DFT results

[PBEsol] Sc2Rh4GaAl (P4/mmm): unit cell volume = 116.3 Å³, number of formula units Z = 1
[HSE06] trigonal Sn2CaS3 (No. 164): unit cell volume = 146.7 Å³, number of formula units Z = 1
[r²SCAN] orthorhombic RhK2S2 (No. 71): unit cell volume = 241.1 Å³, number of formula units Z = 2
[PBE] γ-zirconium monohydride: unit cell volume = 52.49 Å³, number of formula units Z = 2
[rev-vdW-DF2] trigonal MoZr2SnS8 (No. 156): unit cell volume (Z = 1) = 254.5 Å³
[r2SCAN+rVV10] tetragonal ordered Ba0.5Sr0.5TiO3 (No. 99): unit cell volume (10 atoms) = 123.1 Å³
[HSE06] cubic PtMoTi2 (No. 225): unit cell volume = 242.7 Å³, number of atoms in the cell = 16
[OFR2] tetragonal W3Nb (No. 123): unit cell volume (Z = 1) = 64.56 Å³, volume per atom = 16.14 Å³
[r2SCAN+rVV10] trigonal Hf8Ga4Zn3N8S2Cl4 (No. 147): unit cell volume (Z = 2) = 972.1 Å³
[PET-OMat-S+D3(BJ) (machine-learned potential)] CuSiO3 (Pmma) (remark: not the ground state): unit cell volume = 115.7 Å³, number of formula units Z = 2
[r2SCAN+rVV10] RbLiMgBr4 (P21/m): unit cell volume (14 atoms) = 428.0 Å³
[r²SCAN] rhombohedral In5LiSe8 (No. 166): unit cell volume (hexagonal axes, 42 atoms) = 1087 Å³